Task: estimate the DFT-r2SCAN result for GeTa2O6 (P-1).
Answer: total spin moment 0.00 μB/formula unit

Task: estimate the DFT-r2SCAN result for Y6GaSn2 (P-62m).
Answer: net magnetic moment 5.06 μB per formula unit

Task: estimate the r2SCAN+U+rVV10 result for MnSnVO6 (P21212) (remark: the magnetic order is undecided).
Answer: magnetic moment 4.00 μB/formula unit

Q: What does r2SCAN+D4 give for Al7SbC32N16H32Br24 (C2)?
A: The total magnetic moment is 0.00 μB per formula unit.